Calculated properties

According to r2SCAN, Co2Mn5 [R-3m] has a mean Bader effective charge QB of Mn of 0.22 e and a mean Bader effective charge QB of Co of -0.55 e.

At the r2SCAN level, Al3Sc2Ti [Imma] shows a mean Bader effective charge QB of Sc of 1.26 e, a mean Bader effective charge QB of Ti of 0.76 e and a mean Bader effective charge QB of Al of -1.09 e.

At the r2SCAN level, Yb2Te4SO14 [P-1] shows a mean Bader effective charge QB of Yb of 2.27 e, a mean Bader effective charge QB of Te of 2.43 e, a mean Bader effective charge QB of S of 4.08 e and a mean Bader effective charge QB of O of -1.31 e.

At the r2SCAN level, rutile HfO2 [P42/mnm] shows a mean Bader effective charge QB of Hf of 2.75 e and a mean Bader effective charge QB of O of -1.38 e.

At the r2SCAN level, MnCoB [Pnma] shows a mean Bader effective charge QB of Mn of 0.79 e, a mean Bader effective charge QB of Co of -0.06 e and a mean Bader effective charge QB of B of -0.74 e.

At the r2SCAN level, Co8Fe3Ga5 [R-3m] shows a mean Bader effective charge QB of Fe of 0.36 e, a mean Bader effective charge QB of Co of -0.29 e and a mean Bader effective charge QB of Ga of 0.25 e.

According to r²SCAN+rVV10, Rb3Tl2InCl6 [C2/m] has a mean Bader effective charge QB of Rb of 0.85 e, a mean Bader effective charge QB of Tl of 0.73 e, a mean Bader effective charge QB of In of 0.78 e and a mean Bader effective charge QB of Cl of -0.80 e.

At the r²SCAN+rVV10 level, Al2HgSeTe3 [P1] shows a mean Bader effective charge QB of Hg of 0.22 e, a mean Bader effective charge QB of Al of 2.05 e, a mean Bader effective charge QB of Te of -1.02 e and a mean Bader effective charge QB of Se of -1.27 e.

At the r2SCAN level, Co3Pt [Pmmn] shows a mean Bader effective charge QB of Co of 0.30 e and a mean Bader effective charge QB of Pt of -0.90 e.

According to r2SCAN, As2Mg2NiPd [Ibam] has a mean Bader effective charge QB of Mg of 1.62 e, a mean Bader effective charge QB of Ni of -0.15 e, a mean Bader effective charge QB of Pd of -0.71 e and a mean Bader effective charge QB of As of -1.19 e.

At the r²SCAN+rVV10 level, C2H2O4·2H2O [P21/c] shows a mean Bader effective charge QB of C of 1.76 e, a mean Bader effective charge QB of H of 0.66 e and a mean Bader effective charge QB of O of -1.24 e.

At the r2SCAN level, Sr8AgZn2 [C2/m] shows a mean Bader effective charge QB of Sr of 0.94 e, a mean Bader effective charge QB of Ag of -2.55 e and a mean Bader effective charge QB of Zn of -2.50 e.